Calculated properties

r²SCAN gives Sc4P3Se (space group Cmmm) an e-ph-limited resistivity at 300 K, minimised over current direction of 13.95 uOhm cm. GGA-PBEsol predicts that Ge5Se6 (space group No. 12) has an e-ph-limited resistivity at 300 K, minimised over current direction of 99.18 uOhm cm, a resistivity anisotropy ρ_max/ρ_min of 1.13, a phonon-limited electrical resistivity at 77 K from the Ziman formula of 21.02 uOhm cm, a temperature coefficient of the phonon-limited resistivity at 300 K of 0.346 % per K, a Drude scattering time τ at 300 K of 4.9 fs and a PBEsol plasma energy of 3.09 eV. r²SCAN gives La2GaGe2 (space group No. 12) an e-ph-limited resistivity at 300 K, minimised over current direction of 63.09 uOhm cm. r²SCAN predicts that ScSiSe (space group P4/nmm) (spin-orbit: if heavy) has an e-ph-limited resistivity at 300 K, minimised over current direction of 16.51 uOhm cm, a resistivity anisotropy ρ_max/ρ_min of 10.36, a Ziman resistivity ρe-ph at T = 77 K (r²SCAN plus SOC correction, if any) of 2.48 uOhm cm, a temperature coefficient of the phonon-limited resistivity at 300 K (r2SCAN, with any spin-orbit correction) of 0.387 % per K, a Drude momentum relaxation time of electrons at 300 K in r2SCAN, with any spin-orbit coupling correction included of 8.1 fs and a r²SCAN intraband plasma frequency with spin-orbit coupling correction, if any of 5.06 eV.